First-principles data

AgRb2Sb in Cmcm, no. 63
functional: r2SCAN+rVV10
specific heat cv at 298 K: 0.245 J/(g K)

F6RhZn in R-3, no. 148
functional: DFT (r2SCAN)
specific heat cv at 298 K: 0.590 J/(g K)

NaO6ScSi2 in C2/c, no. 15
functional: DFT (r2SCAN)
specific heat cv at 298 K: 0.757 J/(g K)

CuInSe4Zn2 in I-42m, no. 121
functional: DFT (r2SCAN)
specific heat cv at 298 K: 0.304 J/(g K)

Cu2S2SiTe2Zn in Fmm2, no. 42
functional: DFT (r2SCAN)
specific heat cv at 298 K: 0.340 J/(g K)

HInO4Se in P-1, no. 2
functional: DFT (r2SCAN)
specific heat cv at 298 K: 0.475 J/(g K)

InP3Sr3 in Pnma, no. 62
functional: r2SCAN+rVV10
specific heat cv at 298 K: 0.349 J/(g K)

CuKO in I4/mmm, no. 139
functional: DFT (r2SCAN)
specific heat cv at 298 K: 0.546 J/(g K)